{"compound": "NV⁻ centre (side: Sn, back: 2 × Sn) in (+2, +2, −1)%-strained 3C-SiC", "method": "r²SCAN energies of spin-polarised determinants", "singlet energy relative to the triplet [eV]": 0.10}